First-principles data

SrZn2N2 (P-3m1) by HSEsol => magnetic moment per formula unit 0.00 μB
KGeB3 (Cmcm) by r²SCAN => magnetic moment per formula unit 0.00 μB
CoO6Sr2Te (I4/m) by GGA-PBEsol (remark: another spin order may be lower) => magnetic moment per formula unit 3.0 μB
Co2IrW (Ama2) by r²SCAN => magnetic moment per formula unit 0.00 μB
RbAlO2 (Fd-3m) by HSE06+D3 => magnetic moment per formula unit 0.00 μB
Br4MnRb2 (I4/mmm) by r²SCAN+U+rVV10 => magnetic moment per formula unit 0.00 μB
Heusler Ni2MnSn (Fm-3m) by r²SCAN+D3 => magnetic moment per formula unit 4.4 μB
CuMg5O6 (P4/mmm) by r²SCAN+U (remark: the magnetic order is undecided) => magnetic moment per formula unit 1.00 μB
CuS2Ti (R3m) by r²SCAN (remark: the magnetic order is undecided) => magnetic moment per formula unit 0.22 μB
InNb2Pt3Sn2 (Imm2) by r²SCAN => magnetic moment per formula unit 0.00 μB
AuCu3In4Te8 (P1) by r²SCAN+rVV10 => magnetic moment per formula unit 0.00 μB
Co4MgO5 (P3m1) by PBE+U => magnetic moment per formula unit 0.00 μB